| Compound | Space group | Case | Functional | Remark | Result |
|---|---|---|---|---|---|
| LaCu4As3 | P4/mmm | - | r2SCAN | - | hyperbolic bandwidth 0.00 eV; mean ε2 over 800–2500 nm (interband only, no Drude term) 26 |
| MgSeO4 | I-4 | - | HSE06 | - | lattice parameter along the a axis 5.427 Å; cell length c 7.832 Å; density 2.408 g/cm^3; mean nearest-neighbour (NN) spacing 1.682 Å |
| Ca3Au4Ge4 | Immm | - | r2SCAN | - | shortest Ge–Ge bond length 2.43 Å; first-neighbor distance r(Au–Ge) 2.50 Å; first-neighbor distance r(Ca–Au) 3.21 Å; first-neighbor distance r(Ca–Ge) 3.25 Å |
| YScN2 | R-3m | T/K = 600 | r2SCAN | - | κ_lat (a axis) 7.0 W m-1 K-1; lattice thermal conductivity along the b axis 7.0 W m-1 K-1; LTC along the c-axis 6.9 W m-1 K-1 |
| Mg4ZnSe5 | R3m | Se-on-Zn antisite defect | HSE06 | - | (2+/+) defect level above the top of the valence band 0.35 eV; (2+/+) defect level below the bottom of the conduction band 2.70 eV; (+/0) defect level above the top of the valence band 0.79 eV; (+/0) defect level below the bottom of the conduction band 2.26 eV; (0/−) defect level above the top of the valence band 2.18 eV; (0/−) defect level below the bottom of the conduction band 0.86 eV |
| CdZnTe2 | I-42d | hole carriers | HSE06 + SOC | - | maximum S²σ/τ at 300 K 5.7 ×10¹⁰ W/(m K² s); maximum S²σ/τ at 600 K 16 ×10¹⁰ W/(m K² s); maximum S²σ/τ at 900 K 30 ×10¹⁰ W/(m K² s) |
| CaSrSc4O8 | P-31m | - | SCAN+rVV10 | doubtful | mh* (harmonic average over directions) 2.698 mₑ |
| NaTlF4 | P3_121 | - | r2SCAN | - | static dielectric constant 8.8 |
| Ir2ZrSn | P6_3/mmc | - | r2SCAN | - | interband imaginary permittivity ε″ at 0.5 eV 36; interband imaginary permittivity ε″ at 0.75 eV 40; interband imaginary permittivity ε″ at 1 eV 20; interband imaginary permittivity ε″ at 1.25 eV 15; interband imaginary permittivity ε″ at 1.5 eV 19; interband imaginary permittivity ε″ at 2 eV 18 |
| Li3Ce3PaSe8 | R-3m | - | r2SCAN+rVV10 | - | E above hull 47 meV atom⁻¹; cohesive energy 4.93 eV atom⁻¹; density 5.43 g/cm^3; DFT+SOC formation energy -1.833 eV atom⁻¹ |
| AgGaGeSe4 | I-4 | hole carriers | r2SCAN + SOC | - | thermoelectric power at 600 K and a carrier density of 1e+18 cm⁻³ 791 uV/K; thermoelectric power at 600 K and a carrier density of 1e+19 cm⁻³ 593 uV/K; thermoelectric power at 600 K and a carrier density of 1e+20 cm⁻³ 394 uV/K; thermoelectric power at 600 K and a carrier density of 1e+21 cm⁻³ 194 uV/K |
| Tl2CuNbS4 | Fddd | - | r2SCAN+rVV10 | - | a-axis hole effective mass 0.66 mₑ; hole effective mass along the b axis 0.94 mₑ; hole mass parallel to the c-axis 4.2 mₑ |
| brownmillerite Ba2In2O5 | - | (001)-plane biaxial strain: +1% | r2SCAN+D3(BJ)-ATM | - | ⟨ε∞⟩ 4.172; direction-averaged n(0) 2.042 |
| K2Cu3As4O12 | C2/m | - | r2SCAN | - | electron density-of-states effective mass 6.3 mₑ; CB effective density of states at 300 K 4e+20 cm^-3; spacing of the two lowest conduction bands in the spin channel of the CBM 0.16 eV; effective mass of a hole (m*h) 4.6 mₑ; mh* (DOS) 7.5 mₑ; effective density of states for holes at T = 300 K 5.2e+20 cm^-3 |
| (1 0 2)-oriented Sc2Se3 surface | Fddd | - | r2SCAN | - | E_surf 0.58 J m⁻² |
| LiCuGa2Se4 | I-4 | +1.5% axial strain in the [110] direction | HISS | - | calculated minimum direct band gap 2.530 eV |